Simulation summary

Task: estimate the DFT (r2SCAN) result for Cd2Be3Se5 in I-4m2.
Answer: cell volume (Z = 2) 428.4 Å³ and volume per atom 21.42 Å³

Q: What does TM give for RbScHgBr6 in P312?
A: The volume of the conventional unit cell is 323.5 Å³ and the number of atoms in the cell is 9.

Q: What does DFT (r2SCAN) give for cubic PbZrO3?
A: The unit cell volume is 71.62 Å³ and the number of atoms in the cell is 5.

Task: estimate the DFT (PBEsol) result for LaAgCdP2 in P3m1.
Answer: cell volume V 107.9 Å³, number of atoms in the cell 5 and volume per atom 21.59 Å³

Q: What does DFT (r2SCAN) give for ordered ScAl3As0.5P1.5 in Amm2?
A: The unit cell volume (24 atoms) is 433.8 Å³.

Q: What does SOGGA give for YRhZn4 in F-43m?
A: The unit cell volume is 359.3 Å³ and the number of formula units Z is 4.

Task: estimate the MACE-MPA-0 (machine-learned potential) result for ScLuO3 in P3m1.
Answer: cell volume V 59.98 Å³ and number of atoms in the cell 5

Task: estimate the revTPSS result for CrSi in P213.
Answer: unit cell volume 94.56 Å³ and number of formula units Z 4